Simulation summary

Crystal, Symmetry, System, Functional, Result, lab value
Ba₂Zn₆Ge₃, "P6̄2m, #189", -, DFT (r2SCAN), shear modulus μ 33.2 GPa; elastic modulus 82.8 GPa; negative ratio of transverse to axial strain 0.25; crystal density 6.22 g/cm3; inverse volume compressibility 54.1 GPa; universal elastic anisotropy (AU) 0.22, -
ScPt₂Ag, "I4/mmm, #139", "cadmium-for-silver substitution (Cd_{Ag}), substitution level 1/8", PET-OMat-S (machine-learned potential), substitutional energy -0.37 eV, -
Ca₈Ag₂In, "Cm, #8", -, DFT (r2SCAN), Fermi-level density of states 0.85 per eV per atom, -
Cu₃GeTe₄, "Pmn2₁, #31", -, r²SCAN+rVV10, plasma energy ħω_p 2.43 eV; Fermi velocity vF (rms) 4.19 ×10⁵ m/s; product of electrical resistivity ρ and carrier mean free path λ 36.9 ×10⁻¹⁶ Ω m²; minimum plasma energy ħω_p 2.30 eV; maximum plasma energy ħω_p 2.65 eV; ρ × λ (best axis) 31.1 ×10⁻¹⁶ Ω m², -
β-BiNbO₄, -, calculated at 300 K, DFT (r2SCAN), median mean free path of heat-carrying phonons 14 nm; thermal-conductivity-weighted median phonon group velocity 2.1 km s⁻¹; τ_median of heat-conducting phonons 6.7 ps, -
C8H14INO2Si, P21, -, r²SCAN+rVV10, ratio of bulk to shear moduli (K/G) 1.99; longitudinal sound velocity vL 3.07 km s⁻¹; shear-wave speed cs 1.68 km s⁻¹; mean sound velocity vm 1.88 km s⁻¹; Debye temperature θD 258 K; κ_min 0.76 W/m·K, -
Y₃Sb₅O₁₂, "I4̄3m, #217", nitrogen-for-oxygen substitution (N_{O}), "r²SCAN, against HSE06's band edges", acceptor ionization energy ΔEA from the valence band edge 1.16 eV; depth of the deepest energy level introduced by nitrogen 1.16 eV, -
RbTlAg₂Cl₄, "I222, #23", -, hybrid DFT (HSE06), computed electronic band gap 2.96 eV, -
cavoite (CaV₃O₇), -, "neutral vacancy on the oxygen sublattice (v_{O}), O-rich chemical potential, lattice site 4c, frac. coords. [0.44, 0.25, 0.69]", r²SCAN+U, Δμ_tot 0.0 μB, -
Pt₂CdCu, "P4/mmm, #123", -, DFT (PBEsol), ΘD (elastic) 268.2 K, -
SrPt3Zn2, P6/mmm, -, DFT (r2SCAN), width of the photon-energy range with hyperbolic dispersion 0.00 eV; absorptive part ε2 of the interband dielectric function averaged from 800 to 2500 nm 21, -
GeAs₄Se₈, "F4̄3m, #216", "neutral vacancy on the selenium sublattice (V_{Se}), Wyckoff position 16e at (0.12, 0.12, 0.12), Se-rich limit", r²SCAN+rVV10, defect formation energy without geometry optimisation 1.72 eV; Δμ_tot 0.0 μB, -
AlVO₄, "I4̄, #82", (103)-oriented surface, DFT (r2SCAN), surface formation energy 0.80 J/m^2, -
VMn₂CoIr₂Ga₂, "P4̄m2, #115", -, DFT (r2SCAN), 11 component of the elastic stiffness tensor in Voigt notation 330 GPa; 12 component of the elastic stiffness tensor in Voigt notation 65.5 GPa; 13 component of the elastic stiffness tensor in Voigt notation 155 GPa; 33 component of the elastic stiffness tensor in Voigt notation 240 GPa; 44 component of the elastic stiffness tensor in Voigt notation 130 GPa; 66 component of the elastic stiffness tensor in Voigt notation 48.6 GPa, -
OsAsP, "P2/m, #10", -, r²SCAN+rVV10, B0 204 GPa, -
Ra₂UO₄, "Pbam, #55", -, r²SCAN+U, conduction-band effective mass 0.51 m_0, -
La₃Rh₄Al₇, "C2/m, #12", -, DFT (r2SCAN), distance between the nearest rhodium and aluminum atoms 2.47 Å; distance between the nearest lanthanum and rhodium atoms 2.89 Å, -
Ti₃SiC₂, "P6₃/mmc, #194", -, DFT (r2SCAN), crystal density 4.51 g/cm3; E_compound − E_competing phases -10 meV/atom; E_coh per atom 6.58 eV atom⁻¹; DOS(EF) 0.36 per eV per atom, density = 4.52 g/cm³ (theoretical density from lattice parameters)
Sr2ErRuO6, P21/c, -, DFT (r2SCAN), formation energy from the elements -2.77 eV atom⁻¹, -
Sc₂Ni₂Ge, "Immm, #71", -, DFT (r2SCAN), partial DOS of Sc 3d states at EF per eV and Sc atom 0.93; partial DOS of Ni 3d states at EF per eV and Ni atom 0.36; partial DOS of Ge 4s states at EF per eV and Ge atom 0.025; partial DOS of Ge 4p states at EF per eV and Ge atom 0.32, -
CsCO₃, "P2₁/c, #14", -, r²SCAN + SOC, valence-band spin splitting 0.00 meV; linear spin-splitting coefficient for holes 0.00 eV Å; spin-orbit-induced spin splitting in the conduction band 0.00 meV; conduction-band spin-splitting coefficient α 0.00 eV Å, -
HgInBF₄, "C2/m, #12", -, r²SCAN+rVV10, energy separation between the two highest valence bands 1.66 eV, -
Ba₂AuBi₂, "C2/m, #12", -, r²SCAN+rVV10, volume per atom 36.0 A^3/atom, -
Sc₆AlTe₂, "P6̄2m, #189", -, DFT (r2SCAN), maximum ρλ over the transport axes 63.3 ×10⁻¹⁶ Ω m²; spin polarisation of the current 24 %, -
La₂C, "R3̄m, #166", (101̄7)-oriented surface, DFT (r2SCAN), WF 2.38 eV, -
Na₆PbBr₈, "Fm3̄m, #225", -, r²SCAN+rVV10, number of 6s electrons per lead atom in filled states 2.0; DOS-weighted average of E − E_VBM over occupied Pb 6s states -6.28 eV; number of 6p electrons per lead atom in filled states 1.5; number of 4p electrons per bromine atom in filled states 5.6; DOS-weighted average of E − E_VBM over occupied Br 4p states -1.73 eV, -
TiCuSi₂, "I4/mmm, #139", -, DFT (r2SCAN), real part of the dielectric function at 633 nm 0.73; imaginary permittivity ε″ at 633 nm 25, -
ZrSnTeS₂Se, "Cm, #8", -, rVV10, formation energy from the elements -0.78 eV atom⁻¹, -
NiSc₂TiO₆, "R3, #146", -, r²SCAN+U and HSE06, 15 component of the elastic stiffness tensor in Voigt notation 1.7 GPa, -
VCo₅Pt₆, "Immm, #71", -, DFT (r2SCAN), maximum ρλ over the transport axes 18.1 ×10⁻¹⁶ Ω m²; spin polarisation of the current 47 %, -
Mg8Pt2Sn, C2/m, -, DFT (r2SCAN), width of the photon-energy range with hyperbolic dispersion 0.00 eV; absorptive part ε2 of the interband dielectric function averaged from 800 to 2500 nm 42, -
Ba₂CeNbO₆, "C2/m, #12", -, hybrid DFT (HSE06), largest absolute integrated magnetization in any Ce atomic sphere 0.93 μB, -